Computed values

r2SCAN gives Ba2Pd3AgIn4 (space group P-4m2) a density of 7.64 g/cm³.
r2SCAN+rVV10 gives amorphous SnO₂-SiO₂-In₂O₃ (molar ratio 60.2:32.3:7.5) (remark: a learned potential made the glass) a density of 5.27 g/cm³.